When CrVO3 [#148] is calculated with r2SCAN+U+rVV10, the conventional cell volume (hexagonal axes, Z = 6) is 295.8 Å³.
We ran r²SCAN on K4CuGe2O7 [#2] and found that its conventional cell volume (14 atoms) is 248.9 Å³ and its volume per atom is 17.78 Å³.
We ran HSEsol on AgGeS [P-3m1] and found that its conventional cell volume is 131.8 Å³, its number of atoms in the cell is 6 and its volume per atom is 21.96 Å³.
When Hf2TiS3Se3 [R3] is calculated with LDA, the conventional cell volume (hexagonal axes) is 564.5 Å³ and the number of formula units Z is 3.
When TiMoRu2As2 [P-4m2] is calculated with r²SCAN, the conventional cell volume is 100.3 Å³ and the number of formula units Z is 1.
When Ag2HgSnS3Te [#8] is calculated with r²SCAN, the conventional cell volume is 426.3 Å³ and the number of formula units Z is 2.
We ran HSE06 on CdAl4O7 [C2/c] and found that its conventional cell volume (48 atoms) is 584.6 Å³.
We ran r²SCAN on Ba3RhAs3 [#67] and found that its conventional cell volume (28 atoms) is 930.4 Å³.
When Ti2Tc3Mn [#63] is calculated with PBE, the conventional cell volume is 364.1 Å³ and the number of formula units Z is 4.
When ScTiRh4Al2 [P4/mmm] is calculated with r²SCAN, the conventional cell volume (Z = 1) is 115.1 Å³ and the volume per atom is 14.39 Å³.
We ran PBE+D3(BJ) on Mo2S2SeTe [#6] and found that its conventional cell volume (12 atoms) is 236.2 Å³ and its volume per atom is 19.69 Å³.
We ran AM05 on Sr2HfSnO6 [C2/m] and found that its conventional cell volume (Z = 2) is 271.1 Å³ and its volume per atom is 13.55 Å³.